When S$_{0.73}$As$_{0.17}$Ag$_{0.1}$ glass is calculated with r2SCAN+rVV10 (remark: a learned potential made the glass; this method failed its lab check; its conductivities tend to be low), the Allen–Feldman thermal conductivity κ$_{AF}$ at T = 600 K is 0.187 W/(m K).
We ran r2SCAN+rVV10 on Al$_{0.43}$Si$_{0.34}$Y$_{0.23}$O$_{1.67}$ glass (remark: a learned potential made the glass; this method failed its lab check; its conductivities tend to be low) and found that its Allen–Feldman thermal conductivity κ$_{AF}$ at T = 100 K is 0.436 W/(m K), its Allen–Feldman thermal conductivity κ$_{AF}$ at T = 150 K is 0.627 W/(m K), its Allen–Feldman thermal conductivity κ$_{AF}$ at T = 200 K is 0.765 W/(m K), its Allen–Feldman thermal conductivity κ$_{AF}$ at T = 250 K is 0.864 W/(m K), its Allen–Feldman thermal conductivity κ$_{AF}$ at T = 400 K is 1.03 W/(m K) and its Allen–Feldman thermal conductivity κ$_{AF}$ at T = 500 K is 1.09 W/(m K).